We ran r2SCAN+U on V4Pu3SrO16 (P-4m2) and found that its total spin magnetization with SOC is 13.53 μB per formula unit. When Os2Y10Br15 (P-1) is calculated with r2SCAN+rVV10, the total spin magnetization with SOC is 0.78 μB per formula unit. When Os3Ba2KO12 (R-3m) is calculated with r²SCAN, the total spin magnetization with SOC is 1.00 μB per formula unit. We ran r2SCAN+rVV10 on RbHfH2Cl8 (P-1) and found that its total spin magnetization with SOC is 1.00 μB per formula unit. We ran r²SCAN on Ru2Y7Te2 (Imm2) and found that its total spin magnetization with SOC is 1.66 μB per formula unit. We ran r²SCAN on InRh4Sr2Sb3 (P-4m2) and found that its total spin magnetization with SOC is 0.52 μB per formula unit. We ran r²SCAN on TaLi4O5 (I4/m) and found that its total spin magnetization with SOC is 1.00 μB per formula unit. When IrPuKO6 (C2/m) is calculated with r²SCAN, the total spin magnetization with SOC is 2.00 μB per formula unit. We ran r²SCAN on Sr4GeSb (C2/c) and found that its total spin magnetization with SOC is 0.39 μB per formula unit. When WNb3Se8 (Cm) is calculated with r2SCAN+rVV10, the total spin magnetization with SOC is 1.02 μB per formula unit. When PdY5Sb2 (Pnma) is calculated with r2SCAN+rVV10, the total spin magnetization with SOC is 1.25 μB per formula unit. When AgPt3La6 (P21/m) is calculated with r²SCAN, the total spin magnetization with SOC is 0.36 μB per formula unit. We ran r2SCAN+rVV10 on PtCo5La12 (C2/m) and found that its total spin magnetization with SOC is 0.89 μB per formula unit.